We ran HSE06 on InNb3O9 [P21] and found that its computed band gap is 4.29 eV.
We ran r2SCAN on Co1 Ir1 Sc2 [Fm-3m, cubic] and found that its net moment is 0.00 μB per atom.
When Ti2Cr3Co [R-3m] is calculated with r2SCAN, the states at the Fermi level per eV per atom of its element (Ti 3d) is 0.69, the states at the Fermi level per eV per atom of its element (Cr 3d) is 0.76 and the states at the Fermi level per eV per atom of its element (Co 3d) is 0.66.
When Cr1 Lu1 O6 Po1 [P-31c, trigonal] is calculated with r2SCAN, the largest spin moment within a sphere is 2.09 μB.
When Au1 Hf1 Lu2 [P4/mmm, tetragonal] is calculated with WC, the computed band gap is 0.00 eV.
We ran LDA on B2 Co3 Hf1 [P6/mmm, hexagonal] (fixed VCo3B2 cell) and found that its computed band gap is 0.00 eV.
We ran r2SCAN+rVV10 on PtAsS4 [C2/m] and found that its field gradient Vzz (As) is 4.58 ×10²¹ V/m², its field gradient's asymmetry (As) is 0.65, its quadrupole coupling size (As) is 34.5 MHz and its highest NQR line (As) is 18.4 MHz.
We ran r2SCAN+rVV10 on Cs3PaTe8 [I-42m] and found that its energy of formation is -0.87 eV per atom.